Computed values

With r2SCAN, we obtain for Rh2Au6Ga3 (space group I4/mmm) a net moment of 0.00 μB/formula unit.
With r2SCAN, we obtain for the yttrium silver sulfide Y3AgS (space group Pnma, #62) a net moment of 0.00 μB/formula unit.
Calculations on intermetallic CoAgAl2 (space group P4/mmm, #123) with PBEsol (remark: other calculations of this phase find no net moment) yield a net moment of 0.50 μB/formula unit.
Calculations on the strontium cobalt titanium oxide Sr2CoTiO6 (space group Fm-3m, #225) with r2SCAN+U yield a net moment of 0.00 μB/formula unit.